Calculations on Sr4Zn3Si [Pmm2] with r2SCAN yield an energy above hull of 35 meV/atom, a cohesive energy of 2.31 eV/atom, a states at Fermi level of 0.64 per eV per atom, an unenhanced Sommerfeld coefficient of 12.08 mJ/(mol K²) and a density of 3.89 g/cm³.
With r2SCAN, we obtain for Hf3In4 [P4/mbm] an energy above hull of 132 meV/atom, a cohesive energy of 4.22 eV/atom, a states at Fermi level of 0.70 per eV per atom, an unenhanced Sommerfeld coefficient of 11.62 mJ/(mol K²), a density of 10.16 g/cm³ and a formation energy with spin-orbit coupling of -0.127 eV/atom.
Calculations on Nb14WPt [Cmmm] with r2SCAN yield an energy above hull of 18 meV/atom, a cohesive energy of 6.60 eV/atom, a states at Fermi level of 0.90 per eV per atom, an unenhanced Sommerfeld coefficient of 33.8 mJ/(mol K²), a density of 9.91 g/cm³ and a formation energy with spin-orbit coupling of -0.114 eV/atom.
With r2SCAN, we obtain for Gd4SiS3 [I4/mmm] an energy above hull of 0.0 meV/atom, a cohesive energy of 5.66 eV/atom, a states at Fermi level of 0.37 per eV per atom, an unenhanced Sommerfeld coefficient of 6.96 mJ/(mol K²) and a density of 6.83 g/cm³.
Calculations on YbCd [Pm-3m] with r2SCAN yield an energy above hull of 0.0 meV/atom, a cohesive energy of 1.96 eV/atom, an unenhanced Sommerfeld coefficient of 4.94 mJ/(mol K²), a density of 9.04 g/cm³ and a formation energy with spin-orbit coupling of -0.417 eV/atom.
With r2SCAN, we obtain for AgGa [Pmmn] an energy above hull of 34 meV/atom, a cohesive energy of 2.83 eV/atom, a states at Fermi level of 0.25 per eV per atom, an unenhanced Sommerfeld coefficient of 1.20 mJ/(mol K²) and a density of 8.70 g/cm³.
Calculations on Sc2Au4Zn3 [C2/m] with r2SCAN yield an energy above hull of 53 meV/atom, a cohesive energy of 3.46 eV/atom, a states at Fermi level of 0.45 per eV per atom, an unenhanced Sommerfeld coefficient of 9.54 mJ/(mol K²), a density of 11.35 g/cm³ and a formation energy with spin-orbit coupling of -0.567 eV/atom.
Calculations on Ba3GaSb [C2/m] with r2SCAN+rVV10 yield an energy above hull of 88 meV/atom, a cohesive energy of 3.29 eV/atom, a states at Fermi level of 0.18 per eV per atom, an unenhanced Sommerfeld coefficient of 2.15 mJ/(mol K²), a density of 4.91 g/cm³ and a formation energy with spin-orbit coupling of -0.793 eV/atom.
With r2SCAN, we obtain for Fe4RuRh15 [P4/mmm] an energy above hull of 19 meV/atom, a cohesive energy of 5.41 eV/atom, a states at Fermi level of 0.85 per eV per atom, an unenhanced Sommerfeld coefficient of 40.0 mJ/(mol K²) and a density of 11.48 g/cm³.
Calculations on LiAgF5 [I-4] with r2SCAN yield an energy above hull of 7 meV/atom, a cohesive energy of 2.89 eV/atom, a states at Fermi level of 0.07 per eV per atom, an unenhanced Sommerfeld coefficient of 1.19 mJ/(mol K²) and a density of 3.92 g/cm³.
With r2SCAN, we obtain for Ca2Rh3IrSn4 [P-4m2] an energy above hull of 21 meV/atom, a cohesive energy of 4.68 eV/atom, a states at Fermi level of 0.49 per eV per atom, an unenhanced Sommerfeld coefficient of 11.5 mJ/(mol K²), a density of 8.23 g/cm³ and a formation energy with spin-orbit coupling of -0.607 eV/atom.
With r2SCAN+rVV10, we obtain for CsNa2Te2 [P21/m] an energy above hull of 51 meV/atom, a cohesive energy of 2.66 eV/atom, a states at Fermi level of 0.06 per eV per atom, an unenhanced Sommerfeld coefficient of 0.65 mJ/(mol K²), a density of 3.90 g/cm³ and a formation energy with spin-orbit coupling of -1.048 eV/atom.
Calculations on Zr3Fe8Si [R3m] with r2SCAN yield an energy above hull of 122 meV/atom, a cohesive energy of 5.08 eV/atom, a states at Fermi level of 0.40 per eV per atom, an unenhanced Sommerfeld coefficient of 11.3 mJ/(mol K²) and a density of 7.29 g/cm³.
Calculations on Mg8RuIn2 [Immm] with r2SCAN yield an energy above hull of 38 meV/atom, a cohesive energy of 2.33 eV/atom, a states at Fermi level of 0.40 per eV per atom, an unenhanced Sommerfeld coefficient of 10.3 mJ/(mol K²) and a density of 3.75 g/cm³.
With r2SCAN, we obtain for Sc2AgZn3 [Pmm2] an energy above hull of 38 meV/atom, a cohesive energy of 2.90 eV/atom, a states at Fermi level of 0.58 per eV per atom, an unenhanced Sommerfeld coefficient of 8.22 mJ/(mol K²) and a density of 6.17 g/cm³.
In the lab, Cr2AlC (Cr2AlC type, P63/mmc) shows a Sommerfeld coefficient of 17.148 mJ/(mol K²) (specific heat). In the lab, Cr2AlC (P63/mmc) shows a density of 5.24 g/cm³ (theoretical density from lattice parameters). Calculations on chromium aluminium carbide (Cr2AlC) [R-3m] with r2SCAN yield an energy above hull of 55 meV/atom, a cohesive energy of 4.62 eV/atom, a states at Fermi level of 0.33 per eV per atom, an unenhanced Sommerfeld coefficient of 3.12 mJ/(mol K²) and a density of 5.00 g/cm³.
Calculations on SrAcPt2 [Amm2] with r2SCAN yield an energy above hull of 6 meV/atom, a cohesive energy of 5.25 eV/atom, a states at Fermi level of 0.46 per eV per atom, an unenhanced Sommerfeld coefficient of 4.36 mJ/(mol K²), a density of 10.84 g/cm³ and a formation energy with spin-orbit coupling of -1.030 eV/atom.
Calculations on CaEuBi [I4/mmm] with r2SCAN+rVV10 yield an energy above hull of 0.0 meV/atom, a cohesive energy of 3.37 eV/atom, a states at Fermi level of 0.21 per eV per atom, an unenhanced Sommerfeld coefficient of 1.50 mJ/(mol K²), a density of 6.56 g/cm³ and a formation energy with spin-orbit coupling of -0.957 eV/atom.
Calculations on Sr3Au4Sn7 [C2/m] with r2SCAN yield an energy above hull of 27 meV/atom, a cohesive energy of 3.52 eV/atom, a states at Fermi level of 0.36 per eV per atom, an unenhanced Sommerfeld coefficient of 11.8 mJ/(mol K²), a density of 8.68 g/cm³ and a formation energy with spin-orbit coupling of -0.538 eV/atom.
Calculations on HfIrAl [P-62m] with r2SCAN yield an energy above hull of 19 meV/atom, a cohesive energy of 6.69 eV/atom, a states at Fermi level of 0.44 per eV per atom, an unenhanced Sommerfeld coefficient of 3.12 mJ/(mol K²), a density of 12.94 g/cm³ and a formation energy with spin-orbit coupling of -1.001 eV/atom.
With r2SCAN, we obtain for Ca2AgAl2 [C2/m] an energy above hull of 62 meV/atom, a cohesive energy of 3.12 eV/atom, a states at Fermi level of 0.61 per eV per atom, an unenhanced Sommerfeld coefficient of 7.25 mJ/(mol K²) and a density of 3.25 g/cm³.
With r2SCAN, we obtain for Mg5TaPt6 [Cmmm] an energy above hull of 26 meV/atom, a cohesive energy of 5.06 eV/atom, a states at Fermi level of 0.32 per eV per atom, an unenhanced Sommerfeld coefficient of 9.1 mJ/(mol K²), a density of 12.82 g/cm³ and a formation energy with spin-orbit coupling of -0.819 eV/atom.
With r2SCAN+rVV10, we obtain for TlCuScSe3 [P21/m] an energy above hull of 33 meV/atom, a cohesive energy of 4.14 eV/atom, a states at Fermi level of 0.44 per eV per atom, an unenhanced Sommerfeld coefficient of 6.24 mJ/(mol K²), a density of 6.28 g/cm³ and a formation energy with spin-orbit coupling of -0.978 eV/atom.
Calculations on RhPtZnGa [Pmmm] with r2SCAN yield an energy above hull of 37 meV/atom, a cohesive energy of 4.51 eV/atom, a states at Fermi level of 0.21 per eV per atom, an unenhanced Sommerfeld coefficient of 2.04 mJ/(mol K²), a density of 12.95 g/cm³ and a formation energy with spin-orbit coupling of -0.636 eV/atom.
With r2SCAN+rVV10, we obtain for NiPdNbTe3 [P21/m] an energy above hull of 0.0 meV/atom, a cohesive energy of 4.40 eV/atom, a states at Fermi level of 0.46 per eV per atom, an unenhanced Sommerfeld coefficient of 6.48 mJ/(mol K²), a density of 7.44 g/cm³ and a formation energy with spin-orbit coupling of -0.454 eV/atom.
Calculations on Ag2FeF8 [P-3m1] with r2SCAN+U yield an energy above hull of 147 meV/atom, a states at Fermi level of 0.14 per eV per atom, an unenhanced Sommerfeld coefficient of 3.6 mJ/(mol K²) and a density of 4.71 g/cm³.
Calculations on Rh3In2Sn2 [R-3m] with r2SCAN yield an energy above hull of 13 meV/atom, a cohesive energy of 4.42 eV/atom, a states at Fermi level of 0.25 per eV per atom, an unenhanced Sommerfeld coefficient of 4.13 mJ/(mol K²), a density of 9.99 g/cm³ and a formation energy with spin-orbit coupling of -0.471 eV/atom.
Calculations on Pd3CuGa [Cmcm] with r2SCAN yield an energy above hull of 6 meV/atom, a cohesive energy of 4.25 eV/atom, a states at Fermi level of 0.27 per eV per atom, an unenhanced Sommerfeld coefficient of 3.15 mJ/(mol K²) and a density of 10.79 g/cm³.
With r2SCAN, we obtain for SrMg2Sn2 [P4/nmm] an energy above hull of 0.0 meV/atom, a cohesive energy of 2.85 eV/atom, a states at Fermi level of 0.18 per eV per atom, an unenhanced Sommerfeld coefficient of 2.15 mJ/(mol K²), a density of 4.42 g/cm³ and a formation energy with spin-orbit coupling of -0.503 eV/atom.
With r2SCAN, we obtain for ordered Ta0.75Nb0.25Mn [Pmmm] an energy above hull of 13 meV/atom, a cohesive energy of 5.49 eV/atom, a states at Fermi level of 0.23 per eV per atom, an unenhanced Sommerfeld coefficient of 1.10 mJ/(mol K²), a density of 12.56 g/cm³ and a formation energy with spin-orbit coupling of -0.105 eV/atom.
With r2SCAN, we obtain for RhIrIn4 [P4/mmm] an energy above hull of 33 meV/atom, a cohesive energy of 4.02 eV/atom, a states at Fermi level of 0.44 per eV per atom, an unenhanced Sommerfeld coefficient of 6.24 mJ/(mol K²), a density of 9.82 g/cm³ and a formation energy with spin-orbit coupling of -0.325 eV/atom.
With r2SCAN, we obtain for Al2Ti7O15 [C2/m] an energy above hull of 5 meV/atom, a cohesive energy of 6.70 eV/atom, a states at Fermi level of 0.28 per eV per atom, an unenhanced Sommerfeld coefficient of 16.1 mJ/(mol K²) and a density of 4.17 g/cm³.